Calculated properties

1. RbIn3Cr2O8(OH)6 (R-3m): r2SCAN electron Fröhlich coupling constant 9.86, Fröhlich polaron coupling constant for holes 3.81, binding energy E_pol of a hole polaron 195 meV, average LO phonon energy 47 meV
2. Li2TaO3 (C2/m): r2SCAN electron Fröhlich coupling constant 3.18, electron polaron stabilization energy 219 meV, e⁻ polaron eff. mass 3.8 m_0, Fröhlich polaron coupling constant for holes 3.45, binding energy E_pol of a hole polaron 241 meV, m* (hole polaron) 4.3 m_0
3. Al2TeO6 (P42/mnm): r2SCAN electron Fröhlich coupling constant 1.49, electron polaron stabilization energy 142 meV, e⁻ polaron eff. mass 0.62 m_0, Fröhlich polaron coupling constant for holes 2.53, binding energy E_pol of a hole polaron 246 meV, m* (hole polaron) 2.3 m_0
4. Zr2FePdSb2 (I-42d): r2SCAN electron Fröhlich coupling constant 0.410, electron polaron stabilization energy 13 meV, e⁻ polaron eff. mass 1.0 m_0
5. sodium arsenide (Na3As) (P63/mmc): r2SCAN electron Fröhlich coupling constant 0.481, electron polaron stabilization energy 11 meV, e⁻ polaron eff. mass 0.11 m_0, Fröhlich polaron coupling constant for holes 1.90, binding energy E_pol of a hole polaron 43 meV, m* (hole polaron) 3.7 m_0
6. NaTa3O8 (Ibam): r2SCAN electron Fröhlich coupling constant 2.68, electron polaron stabilization energy 200 meV, e⁻ polaron eff. mass 2.2 m_0, Fröhlich polaron coupling constant for holes 3.20, binding energy E_pol of a hole polaron 244 meV, average LO phonon energy 72 meV
7. Mg14CdZnO16 (Pmmm): r2SCAN electron Fröhlich coupling constant 1.74, electron polaron stabilization energy 145 meV, e⁻ polaron eff. mass 0.50 m_0, average LO phonon energy 81 meV
8. LaCu3Co4O12 (Im-3): r2SCAN+U electron Fröhlich coupling constant 0.695, electron polaron stabilization energy 37 meV, e⁻ polaron eff. mass 2.0 m_0, average LO phonon energy 53 meV